DFT results

Co₂₁Sn₂B₆ (space group Fm3̄m, cubic), single indium impurity atom by r2SCAN -> heat of solution of In 0.29 eV, heat of solution of In at saturation 0.29 eV, change of volume by one atom of In 0.9 Å³